wurtzite ZnS in P63mc, started as wurtzite / GGA-PBE / relative energy vs. the sphalerite-type polymorph 2.84 meV per atom